DyMn4Al8 [I4/mmm] was studied in r2SCAN, where its mean Bader basin volume (Dy) equals 16.7 Å³, its mean Bader basin volume (Mn) equals 18.4 Å³ and its mean Bader basin volume (Al) equals 13.8 Å³.
Within r2SCAN+U, CaBi2FeO6 [R3] is found to have a bulk modulus of 112 GPa.
Al3AsSb2 [P3m1] was studied in EV93 (remark: doubtful), where its mean electronic relative permittivity equals 10.29 and its long-wavelength refractive index (mean over directions) equals 3.208.
MgIr3 [Imm2] was studied in SCAN, where its calculated band gap equals 0.00 eV.
Within r2SCAN, Mg2Pd3Au4 [C2/m] is found to have an electrons per atom (filled shells, Pd 4d) of 9.5, a band centre from the Fermi level (filled shells, Pd 4d) of -2.55 eV, an electrons per atom (filled shells, Au 5d) of 9.8 and a band centre from the Fermi level (filled shells, Au 5d) of -4.56 eV.
Within r2SCAN, magnesium imide [P6/m] is found to have a mean electron mass of 0.40 m_e.
SrTcO4F [C2/m] was studied in r2SCAN, where its nearest neighbours (Tc–O) equals 1.70 Å and its nearest neighbours (Sr–F) equals 2.32 Å.
Within r2SCAN+U, magnesium manganese(III) oxide [I41/a] is found to have an energy of formation of -2.32 eV/atom.
Within r2SCAN+D4, ZnAs2 [P-3m1] is found to have a density of states within about 0.2 eV of the Fermi level of 0.340 states/eV per atom and a mean Fermi velocity of 9.271 10⁵ m/s.
CsYSnCl6 [P312] was studied in HSE06, where its calculated least direct gap equals 4.82 eV, its calculated band gap with spin-orbit coupling equals 4.59 eV and its calculated least direct gap with spin-orbit coupling equals 4.59 eV.
Within r2SCAN, KBe2F5 [C2] is found to have a mean Bader charge (K) of 0.92 e, a mean Bader charge (Be) of 1.78 e and a mean Bader charge (F) of -0.90 e.
Within r2SCAN+rVV10, BaPdBi2 [Cmcm] is found to have an elastic constant (C11) of 71.9 GPa, an elastic constant (C12) of 39.7 GPa, an elastic constant (C13) of 37.9 GPa, an elastic constant (C22) of 89.5 GPa, an elastic constant (C23) of 48.1 GPa and an elastic constant (C33) of 92.4 GPa.
NaMo3O4(PO4)3 [P-1] was studied in r2SCAN+U, where its electrons per atom (filled shells, Mo 4d) equals 3.5, its band centre from the valence band top (filled shells, Mo 4d) equals -5.04 eV, its electrons per atom (filled shells, P 3p) equals 1.0, its band centre from the valence band top (filled shells, P 3p) equals -6.42 eV, its electrons per atom (filled shells, O 2p) equals 4.9 and its band centre from the valence band top (filled shells, O 2p) equals -4.03 eV.
Sr2Au4InGe3 [P-4m2] was studied in r2SCAN, where its elastic constant (C11) equals 114 GPa, its elastic constant (C12) equals 42.9 GPa, its elastic constant (C13) equals 68.1 GPa, its elastic constant (C33) equals 116 GPa, its elastic constant (C44) equals 29.4 GPa and its elastic constant (C66) equals 21.8 GPa.
BaLaBiFeO6 [Cm] was studied in r2SCAN+U, where its states at Fermi level with spin-orbit coupling equals 0.08 per eV per atom.
Within r2SCAN, Sr2LuPO6 [Fm-3m] (initially R-3) is found to have a lowest optical phonon at the zone centre (negative if imaginary) of 81.20 cm⁻¹, a mean electronic relative permittivity of 3.817, a long-wavelength refractive index (mean over directions) of 1.954 and a birefringence (extraordinary less ordinary index) of 0.000.